Calculated properties

r²SCAN+D4 gives C7H12N2Cl2 (C2/m) a unit cell volume (Z = 4) of 935.6 Å³.
r2SCAN predicts that CoSi3 (P-3m1, #164) has a volume of the unit cell of 108.7 Å³ and a number of atoms in the cell of 8.
PBEsol gives Cr3Mo2 (I4/mmm, #139) a unit cell volume of 129.0 Å³ and a number of formula units Z of 2.
PBEsol gives Ga2ZnSe4 (P-42m, #111) a volume of the conventional unit cell (Z = 1) of 163.6 Å³.
LDA predicts that MgZnSiAl2 (I4mm, #107) has a unit-cell volume of 171.0 Å³ and a number of formula units Z of 2.
LDA predicts that V2S5 (I4/mmm) has a cell volume (Z = 2) of 387.2 Å³.
PBEsol gives MoTi3Si3Ge (Pmm2, #25) a unit cell volume (Z = 1) of 116.0 Å³.
MACE-MPA-0 (machine-learned potential) gives Nb15In (Pm-3m) a unit cell volume (16 atoms) of 294.5 Å³ and a volume per atom of 18.40 Å³.
r2SCAN gives Rh2MgO4 (P2/m, #10) a unit cell volume of 75.81 Å³, a number of atoms in the cell of 7 and a volume per atom of 10.83 Å³.
N12 predicts that Au3CuI4 (P-43m, #215) has a cell volume (8 atoms) of 254.1 Å³.
r2SCAN predicts that PtCsF6 (R-3m, #166) has a unit cell volume (hexagonal axes) of 446.4 Å³ and a number of atoms in the cell of 24.
PBEsol gives SrRb2O2 (P-3m1, #164) a volume of the conventional unit cell of 126.0 Å³, a number of formula units Z of 1 and a volume per atom of 25.20 Å³.
r2SCAN gives Cs4VSe4 (I41/acd) a unit cell volume (72 atoms) of 2735 Å³.
r2SCAN predicts that Ba3OS2 (P-3m1, #164) has a unit-cell volume of 171.8 Å³, a number of atoms in the cell of 6 and a volume per atom of 28.64 Å³.
r2SCAN predicts that Ga4ZnMg (P-1, #2) has a conventional cell volume of 219.0 Å³ and a number of formula units Z of 2.
MACE-MPA-0 (machine-learned potential) predicts that KLa2TaS4O2 (P-1) has a cell volume V of 232.2 Å³, a number of atoms in the cell of 10 and a volume per atom of 23.22 Å³.
r²SCAN+rVV10 predicts that Hg4MgS5 (I-4m2, #119) has a unit cell volume of 498.6 Å³ and a number of atoms in the cell of 20.
LDA gives stannite-type SnHgCu2Te4 a unit cell volume (Z = 2) of 465.0 Å³.
Stillinger-Weber (force field) predicts that Cd2SeTe (P3m1, #156) has a cell volume V (16 atoms) of 491.7 Å³ and a volume per atom of 30.73 Å³.
r2SCAN gives Sr2Pt2Be (Immm) a cell volume of 222.9 Å³, a number of atoms in the cell of 10 and a volume per atom of 22.29 Å³.
PBEsol predicts that HfS2 (Pca21, #29) has a cell volume V of 229.7 Å³ and a number of formula units Z of 4.
PET-OMAD-S+D3(BJ) (machine-learned potential) predicts that Ga4TeSeS2 (P3m1, #156) has a unit cell volume of 182.0 Å³ and a number of atoms in the cell of 8.
HSE06+D3 gives RaGeAs2 (I-42d, #122) a volume of the unit cell of 445.9 Å³, a number of formula units Z of 4 and a volume per atom of 27.87 Å³.
PET-OMat-S (machine-learned potential) predicts that Ag4Ni3Mo (R3m, #160) has a cell volume V (hexagonal axes) of 356.9 Å³, a number of formula units Z of 3 and a volume per atom of 14.87 Å³.
r2SCAN gives Ni13Er3B2 (P6/mmm, #191) a unit-cell volume of 221.6 Å³ and a number of formula units Z of 1.
r²SCAN+rVV10 gives TaIrO5 (Pnma, #62) a unit-cell volume (28 atoms) of 283.9 Å³.
rVV10 predicts that Sb2OSTe (C2/m, #12) has a cell volume V of 517.2 Å³ and a number of atoms in the cell of 20.
GFN1-xTB (tight binding) predicts that hexagonal-diamond Ge (P63/mmc, #194) has a volume of the unit cell (4 atoms) of 97.37 Å³.
PET-OMat-S (machine-learned potential) predicts that Cu2SiTe2S (Cm, #8) has a conventional cell volume (12 atoms) of 279.5 Å³ and a volume per atom of 23.29 Å³.
PBEsol predicts that Al2RbKSe4 (Pm, #6) has a cell volume V of 269.2 Å³ and a number of formula units Z of 1.
SOGGA predicts that NiSrBa2O4 (C2/c, #15) has a unit cell volume of 537.5 Å³ and a number of formula units Z of 4.
r2SCAN predicts that Zr5C4O (Immm, #71) has a unit-cell volume of 258.3 Å³ and a number of atoms in the cell of 20.